Simulation summary

| Crystal | Space group | Case | Functional | Remark | Result |
|---|---|---|---|---|---|
| YGa2AlN4 | I-4 | - | DD-RSH-CAM | - | calculated bandgap 3.7 eV |
| MoO(P2O7) | P21/c | - | DFT (r2SCAN) | - | avg. Bader charge (Mo) 2.92 e; avg. Bader charge (P) 3.88 e; avg. Bader charge (O) -1.33 e |
| Ni4Zn3Ga2 | C2/m | - | DFT (r2SCAN) | - | E_f -0.3 eV/atom |
| MgGeBr4 | C2/m | - | r2SCAN+rVV10 shifted to the HSE06 gap | - | static refractive index n(0) 2.15; optical permittivity ε_opt 4.64; n at 589 nm 2.25; birefringence in the long-wavelength limit 0.100; birefringence value (Δn) at λ = 589 nm 0.117; Abbe number 16 |
| MgV4O8 | Pm | - | r2SCAN+U | - | G-modulus 64.8 GPa; Young's modulus of elasticity 167 GPa; Poisson ratio 0.29; crystal density 4.29 g/cm3; bulk modulus 116 GPa; universal elastic anisotropy index 1.3 |
| VNiIr2 | P4/mmm | - | DFT (r2SCAN) | - | DOS at the Fermi level (SOC included) 0.92 per eV per atom; atomization energy per atom with SOC 5.90 eV/atom |
| Nb3WS8 | R3m | - | r2SCAN+rVV10 | - | Drude plasma energy ħΩ_p 1.53 eV; √⟨v_F²⟩ 1.88 ×10⁵ m/s; ρ·λ 50.4 ×10⁻¹⁶ Ω m²; smallest intraband plasma frequency 0.60 eV; largest principal plasma frequency 1.83 eV; product of bulk resistivity and mean free path (ρ0λ) along the optimal axis 34.8 ×10⁻¹⁶ Ω m² |
| In4AlN2Sb3 | R3m | lattice fixed to that of In4AlN2As3 | DFT-PBEsol | - | wavenumber of the lowest-lying optical phonon at the Brillouin zone centre (negative if imaginary) -29.73 1/cm |
| CrMnFe | P3m1 | - | DFT (r2SCAN) | - | interband contribution to ε2 at 3 eV 19; interband contribution to ε2 at 5 eV 8.7 |
| scandium dioxide (ScO2) | C2/m | (001) plane strained biaxially by +2.4% | HSE06+BSE | - | lowest direct exciton binding energy 0.741 eV; excitation energy of the lowest-lying bright excitonic state 4.577 eV; RI at 589 nm (incl. excitons) 2.210 |
| C6H24Cl6N3Sb | P-1 | - | r2SCAN+rVV10 | - | electron effective mass 10.00 m_e |
| Y4RhSn8 | Pmm2 | - | DFT (r2SCAN) | - | elastic constant C11 125 GPa; elastic constant C12 48.2 GPa; elastic constant C13 43.6 GPa; elastic constant C22 113 GPa; elastic constant C23 48.6 GPa; elastic constant C33 93.5 GPa |
| C3H5CuN4S | P21/c | - | r2SCAN+rVV10 | - | Pugh's ratio B/G 1.79; longitudinal elastic wave velocity (vl) 3.99 km s⁻¹; sound velocity vT (shear mode) 2.25 km s⁻¹; average sound velocity 2.51 km s⁻¹; Debye temperature θD 345 K; theoretical minimum κL 1.0 W/mK |
| Ag3SO4F | P-43m | (001) plane strained biaxially by -1.2% | DFT (LDA) | - | electron effective mass 0.40 m_e |
| Hf2ZrS | Cmcm | - | DFT (r2SCAN) | - | width of the energy range where the principal components of Re ε differ in sign 0.00 eV; average imaginary part of the interband relative permittivity (800–2500 nm) 40 |
| Zr3Ni8Zn | R3m | - | DFT (r2SCAN) | - | ρλ product along the least favorable axis 31.1 ×10⁻¹⁶ Ω m² |
| MgAu6Sb | P4/mmm | - | DFT (r2SCAN) | - | DOS at the Fermi level (SOC included) 0.34 per eV per atom |
| TiRhAl5 | P4/mmm | neutral vacancy on the Rh sublattice (V_Rh), supercell size: 28 atoms, reference: pure elements | PET-OMat-S (machine-learned potential) | - | energy of formation 3.0 eV |
| Mg3Au2In | P4/mmm | - | DFT (r2SCAN) | - | E_f -0.5 eV/atom |
| Sr4BiTe2Br | I4/mmm | - | r2SCAN+rVV10 | - | E_above_hull 20 meV per atom; atomisation energy per atom 3.93 eV/atom; crystal density 5.05 g/cm3; ΔHf (incl. SOC) -1.820 eV/atom |
| CoSc7I12 | R-3 | - | r2SCAN+rVV10 | - | electron effective mass 5.70 m_e |
| HgCdO2 | C2/m | - | r2SCAN+rVV10 | - | G-modulus 23 GPa; Young's modulus of elasticity 62 GPa |
| In3GaAl2Sb6 | Pmm2 | - | SevenNet-0 (machine-learned potential) | - | arithmetic mean of the Voigt and Reuss shear moduli 13.31 GPa; aggregate Young's modulus Y (VRH) 35.97 GPa; νH 0.351; empirical Vickers hardness estimate 2.010 GPa; longitudinal acoustic velocity (polycrystalline average) 3.417 km s⁻¹; polycrystalline transverse sound velocity 1.635 km s⁻¹ |
| film of tetragonal CaHCl(001) on cubic InP(100) | - | - | r2SCAN+rVV10 with HSE06 band edges | - | VBM of CaHCl relative to InP -2.44 eV; CBM of CaHCl relative to InP 1.10 eV |
| Sr2LaPt | P4/nmm | - | revTPSS | - | magnetic moment 0.0 μ_B/atom |
| Cd2ZnTe2Se | Cmc21 | Li on Zn's site, in the growth that favours it most | r2SCAN+rVV10 with HSE06 band edges | - | ΔHf (EF = E_VBM + Eg/2) 0.07 eV |
| TaRhAl2 | P4/mmm | - | DFT (r2SCAN) | - | interband contribution to ε2 at 3 eV 12; interband contribution to ε2 at 5 eV 7.7 |
| Pnma Ni3B(010) on F-43m SiGe(110) | - | - | r2SCAN+rVV10 | this method failed a lab check: work of separation | ideal work of separation 4.40 J m-2 |
| BaGd2PdO5 | P4/mbm | - | DFT (r2SCAN) | - | magnetic moment 0.0 μ_B/atom |
| Mn2VSe3 | P21/m | - | r2SCAN+rVV10 | - | elastic constant C44 29.0 GPa; elastic constant C55 14.8 GPa; elastic constant C66 16.6 GPa; elastic constant C15 8.1 GPa; elastic constant C25 8.9 GPa; elastic constant C35 13.7 GPa |
| Sr2Sn | Pnma | substitutional Li impurity at the Sr site (Li_Sr), Wyck. 4c, x/a = 0.15, y/b = 0.25, z/c = 0.57 | DD-RSH-CAM | - | (0/-) thermodynamic transition level above the valence band edge 0.01 eV; (0/-) thermodynamic transition level below the conduction band edge 0.54 eV |
| GaSe(0001) (P-6m2) on a trigonal ZrSe2(0001) substrate | - | - | r2SCAN+rVV10 | - | ideal work of separation 0.29 J m-2; closest atomic contact across the interface 3.80 Å; interface dipole potential -0.12 eV |